formula & space group & theory & result \\
\hline
antiperovskite La$_3$InO & #221 & r2SCAN+SOC & unit cell volume 131.5 Å³; number of formula units Z 1 \\
Cr$_5$C$_2$Se & #1 & r²SCAN & unit cell volume 596.2 Å³; number of formula units Z 6 \\
monoclinic HfO$_2$ & #14 & MACE-MPA-0+D3(BJ) (machine-learned potential) & unit cell volume (12 atoms) 138.8 Å³ \\
Cr$_2$AlC MAX phase & #194 & HSE06+D3 & unit cell volume (8 atoms) 89.20 Å³; volume per atom 11.15 Å³ \\